Calculations on AuRb4KO2Te (P4/mmm, no. 123) with MACE-MPA-0 (machine-learned potential) yield a K_0 of 23 GPa. Calculations on Ba2CoF6 (barium cobalt fluoride) (P-1, no. 2) with r2SCAN+U yield a first-neighbor distance r(Co–F) of 1.96 angstrom and a first-neighbor distance r(Ba–F) of 2.59 angstrom. With PET-OMat-S (machine-learned potential), we obtain for intermetallic YCoMn (Pmma, no. 51) a K_0 of 112 GPa. Calculations on ScAgS2 (C2) with PBEsol yield a hole eff. mass (directional harmonic avg.) of 0.601 mₑ, a Voigt–Reuss–Hill shear modulus of 24.54 GPa, an isotropic Young's modulus in the Voigt–Reuss–Hill (VRH) scheme of 66.07 GPa, a ν (Hill average) of 0.346 and a speed of sound (longitudinal, polycrystalline) of 4.676 km s⁻¹. Calculations on P63/mmc Co(10-10) on P-3m1 La2O2S(01-11) with r2SCAN+rVV10 with HSE06 band edges (remark: this method failed a lab check: a barrier's change between two metals on one substrate) yield an electron injection barrier of 1.30 eV and a hole injection barrier of 2.78 eV. With r²SCAN, we obtain for Cr2Al (I4/mmm) a 3d-projected local density of states at the Fermi level per eV per chromium atom of 0.11 and a 3p-projected local density of states at the Fermi level per eV per aluminum atom of 0.015. With r²SCAN, we obtain for intermetallic VNiPd (Pmmn, no. 59) a (ρλ)_max (worst transport axis) of 36.8 ×10⁻¹⁶ Ω m². With r²SCAN, we obtain for TiNiAs (titanium nickel arsenide) (Pnma, no. 62) a 3d-projected local density of states at the Fermi level per eV per titanium atom of 1.21, a 3d-projected local density of states at the Fermi level per eV per nickel atom of 0.54, a 4s-projected local density of states at the Fermi level per eV per arsenic atom of 0.007 and a 4p-projected local density of states at the Fermi level per eV per arsenic atom of 0.10.